Hg3MgSe2Te2 (R3m) by DFT (r2SCAN) -> unit cell volume (hexagonal axes, 24 atoms) 763.1 Å³
CrCuCaS3 (P21/m) by DFT (r2SCAN) -> unit cell volume 214.9 Å³, number of formula units Z 2, volume per atom 17.91 Å³
CaMg4Ta (P-6m2) by MACE-MPA-0 (machine-learned potential) -> unit cell volume 288.2 Å³, number of atoms in the cell 12, volume per atom 24.02 Å³
Ba2N2At (C2/c) by PET-MAD-S 1.6 (machine-learned potential) -> unit cell volume 569.8 Å³, number of atoms in the cell 20
rock salt GaAs (Fm-3m) by GFN1-xTB (tight binding) -> unit cell volume 157.1 Å³, number of formula units Z 4
KHg2NbMo2Te2Se4 (Cm) by r2SCAN+rVV10 -> cell volume 581.8 Å³, number of atoms in the cell 24, volume per atom 24.24 Å³
RbBe3ZnPAs2 (Pmm2) by r2SCANh -> cell volume V (Z = 1) 147.9 Å³, volume per atom 18.49 Å³
UHCl2 (P63/mmc) by r2SCAN+rVV10 -> unit-cell volume 171.1 Å³, number of formula units Z 2
Ga2AuRh2MnTi2 (P-4m2) by r2SCAN+rVV10 -> conventional cell volume 112.4 Å³, number of atoms in the cell 8, volume per atom 14.05 Å³
L12 Pd3Ti (Pm-3m) by hybrid DFT (HSE06) -> conventional cell volume 58.67 Å³, number of formula units Z 1
GaSc2Y3N6 (Pmm2) by DFT-PBEsol -> cell volume 150.4 Å³, number of atoms in the cell 12, volume per atom 12.54 Å³
NiLa2Sb (Pnma) by DFT-PBEsol -> volume of the conventional unit cell 424.5 Å³, number of atoms in the cell 16